Calculations on Au2BrI (P-421m) (at 2 GPa) with PET-MAD-S 1.6+D3(BJ) (machine-learned potential) yield a lowest ω_opt(Γ) (< 0 if imaginary) of 30.91 1/cm.
Calculations on the CuSnIrS4(101) surface (#74) (top layer Sn, then Cu) with r²SCAN yield an electron work function of 4.25 eV.
With r²SCAN+rVV10, we obtain for C13H14O5 (#4) a distance to the convex hull of 224 meV per atom, an energy of cohesion of 4.92 eV atom⁻¹ and a ρ_calc of 1.38 g cm⁻³.
With r²SCAN, we obtain for La2YFeSn (P4/mmm) an E_form of -0.28 eV atom⁻¹.
Calculations on Y6In2N (#225) with r²SCAN yield a 450 nm reflectance of 49 %, a 550 nm reflectance of 48 %, a 633 nm reflectance of 57 % and a 650 nm reflectance of 58 %.
With Boltzmann equation in r²SCAN, we obtain for Be2B2O5 (#36) (temperature: 300) a mean phonon thermal conductivity at room temperature calculated with the r2SCAN functional of 60.5 W/mK, a lattice thermal conductivity along the least conductive direction at room temperature (BTE, r2SCAN) of 32.91 W/mK, a max-to-min anisotropy ratio of the phonon thermal conductivity at room temperature from r²SCAN BTE calculations of 3.06, a mean phonon Γ/ω at room temperature (r2SCAN BTE) of 0.50 % and a coherence fraction κC/(κP + κC) at room temperature from r2SCAN BTE calculations of 1.00 %.
With r²SCAN, we obtain for the La6Ni6P16S(01-12) surface (#160) (without spin polarization) a specific surface energy of 1.11 J m⁻².
With r²SCAN+rVV10, we obtain for I-42d MgGeP2(001) on P-4m2 InGaAs2(001) [zincblende (100)] a shortest cross-interface distance d_min of 2.40 Å.
Calculations on In2Nb3Cl9 (#12) with r²SCAN yield an E_form of -1.40 eV atom⁻¹.
Calculations on the BaNiGe(100) surface (#62) (11.7 Å thick) with HSE (remark: doubtful: it includes the strain energy of another functional's geometry) yield a specific surface energy of 0.71 J m⁻².
With HSE, we obtain for In substituting for Sn in LaIr2SnSb (Cmme) (1 in 6) a substitutional energy of 0.39 eV.
With HSE, we obtain for Hf2Ta2CN3 (#156) a density of states within about 0.2 eV of the Fermi energy of 0.311 states/eV per atom.
Calculations on the GdNbO4(010) (C2/c)/ZrSiO4(110) (I41/amd) heterojunction with r²SCAN+rVV10 with HSE06 band edges (remark: 4f levels left out) yield a VBO (GdNbO4 relative to ZrSiO4) of 0.20 eV and a CBO (GdNbO4 relative to ZrSiO4) of -1.10 eV.
With r²SCAN+rVV10, we obtain for the PtSn2(111) (Fm-3m)/LiPb(11-20) (R-3m) interface an interfacial work of separation of 0.97 J m⁻², a shortest film–substrate distance of 2.77 Å and an interfacial contact potential of 0.54 eV.
With r²SCAN+SOC, we obtain for Li2Cu2TiS4 (#121) a valence-band spin splitting of 0.00 meV and a conduction-band spin splitting of 0.00 meV.
Calculations on Pd8Se2S (#12) with r²SCAN yield a 450 nm reflectance of 51 %, a 550 nm reflectance of 52 %, a 633 nm reflectance of 56 % and a 650 nm reflectance of 57 %.
Calculations on Nb2InB2 (#65) with r²SCAN yield a volume per atom of 13.8 A^3/atom.
With r²SCAN, we obtain for Ag2CuGaSe4 (#82) a ρ × λ (worst axis) of 22.1 ×10⁻¹⁶ Ω m².
With r²SCAN+SOC, we obtain for NiRu4Ir5 (P4/mmm) a μ_orb of Ni (spins ∥ c) of 0.048 Bohr magnetons.
With r²SCAN, we obtain for an As_Ge center (site 1 of 2) in SrMgRh2Ge2 (#99) (1/8 substitution) a cell parameter a of 4.090 Å, a c of 7.363 Å, a doped-site bond distance d_avg, averaged over the 4 nearest neighbours of 2.504 Å and a change in cell volume per atom of -0.251 %.
With HSE06+SOC, we obtain for Ga4BiAs3 (Amm2) an intrinsic carrier density at room temperature of 1.3e+18 cm⁻³, an intrinsic carrier density at 600 K of 5.8e+18 cm⁻³ and an intrinsic carrier density at 900 K of 1.3e+19 cm⁻³.
Calculations on La2PtGa8 (#123) with r²SCAN yield a La 5d electron count per atom (filled states) of 2.6, an occupied La 5d band center relative to the Fermi level of -2.76 eV, a La 4f electron count per atom (filled states) of 0.2, an occupied La 4f band center relative to the Fermi level of -1.50 eV, a Pt 5d electron count per atom (filled states) of 8.9 and an occupied Pt 5d band center relative to the Fermi level of -4.38 eV.
Calculations on a sheet of PbAt2 with r²SCAN+rVV10 yield a calculated bandgap energy of 2.38 eV.
Calculations on HfTaCo2 (#63) with r²SCAN yield a ρ × λ (worst axis) of 18.2 ×10⁻¹⁶ Ω m² and a current spin polarization of 16 %.
Calculations on Ba2CuIrO6 (#87) with r²SCAN yield a magnitude of the Cu spin magnetic moment with spin-orbit coupling of 0.62 Bohr magnetons, a magnitude of the Ir spin magnetic moment with spin-orbit coupling of 1.02 Bohr magnetons and a magnitude of the O spin magnetic moment with spin-orbit coupling of 0.18 Bohr magnetons.
With r²SCAN, we obtain for K3BeF5 (I4/mcm) a frequency of the strongest IR mode of 807 1/cm, a highest infrared intensity among the vibrational modes of 872 km/mol, a total infrared intensity of 2140 km/mol and a highest polar LO phonon frequency of 894 1/cm.
With r²SCAN, we obtain for CaMgSnSiP4 (#7) an E_form of -0.56 eV atom⁻¹.
With HSE06+SOC, we obtain for Bi3AsTe6 (#160) an intrinsic S at room temperature of 16 μV/K.
Calculations on sulvanite copper niobium sulfide (temperature: 300, doping: 20) with scattering in proportion to the density of states in r²SCAN with spin-orbit coupling yield an n-type Seebeck coefficient S (n = 10²⁰ cm⁻³, T = 300 K, scattering rate ∝ DOS) of -184 μV/K and a p-type Seebeck coefficient S (10²⁰ cm⁻³, 300 K, DOS-proportional scattering) of 110 μV/K.
Calculations on W3Mo (#65) with r²SCAN yield a shear modulus of 153 GPa, a Young's modulus of 394 GPa, a lateral contraction ratio ν of 0.29, a ρ_calc of 17 g cm⁻³, an incompressibility K of 309 GPa and a universal anisotropy index A^U of 0.05.
With r²SCAN, we obtain for HfPd12Sn3 (#123) a lightness (L*) of 84, a CIE a* of 0.00, a b* of 3 and a CIELAB chroma of 3.
With TM, we obtain for MoGaSb (#107) a volume per atom of 16.9 A^3/atom.